trigonal Al8NAs4Sb3 in P3m1, trigonal was studied in PET-OMat-S (machine-learned potential), where its volume of the unit cell equals 386.2 Å³, its number of formula units Z equals 1 and its volume per atom equals 24.13 Å³.
Within LAK, InMg5 in P4/mmm is found to have a cell volume of 137.2 Å³ and a number of formula units Z of 1.
rhombohedral AlGaO3 in R-3c, rhombohedral was studied in r²SCAN, where its unit cell volume (hexagonal axes) equals 276.0 Å³ and its number of atoms in the cell equals 30.
Within PBE, Na4TeO5 in C2/c is found to have a unit cell volume (40 atoms) of 541.6 Å³.
monoclinic ordered Hf0.5Zr0.25Ti0.25SSe in C2/m, monoclinic was studied in optB88-vdW, where its unit cell volume (24 atoms) equals 562.6 Å³.
Within r2SCAN+rVV10, cubic SnIn3O6 in Ia-3, cubic is found to have a unit-cell volume (80 atoms) of 1062 Å³.
τ-AlMn in P4/mmm, tetragonal was studied in r²SCAN, where its cell volume (2 atoms) equals 27.92 Å³ and its volume per atom equals 13.96 Å³.
Within r2SCAN+rVV10, MoRe2Se4 in P-1 is found to have a unit-cell volume of 295.5 Å³ and a number of formula units Z of 2.
Within PBEsol, rhombohedral RhCo2PdO6 in R3, rhombohedral (remark: doubtful) is found to have a unit-cell volume (hexagonal axes) of 286.4 Å³, a number of atoms in the cell of 30 and a volume per atom of 9.546 Å³.
Within HSE06+D3, antifluorite Be2C is found to have a unit cell volume (12 atoms) of 77.04 Å³.
cubic SiI4 in Pa-3, cubic was studied in r2SCAN+D3, where its unit cell volume (40 atoms) equals 1707 Å³.
Within PBEsol, monoclinic SnZrCu4S6 in Cm, monoclinic (remark: doubtful: it relaxed to a cell whose proportions differ from the given one's by over 8%) is found to have a unit cell volume of 468.2 Å³ and a number of atoms in the cell of 24.
cubic UPbBa2O6 in Fm-3m, cubic was studied in r²SCAN, where its unit cell volume equals 719.6 Å³ and its number of formula units Z equals 4.
Li2SiS3 in Cmc21 was studied in r²SCAN, where its cell volume equals 469.7 Å³, its number of atoms in the cell equals 24 and its volume per atom equals 19.57 Å³.
Within PBEsol, α-Sn in Fd-3m is found to have a unit cell volume of 279.6 Å³ and a number of atoms in the cell of 8.
Within r²SCAN, triclinic Ag4AuPdLa2 in P1, triclinic is found to have a conventional cell volume of 172.0 Å³ and a number of atoms in the cell of 8.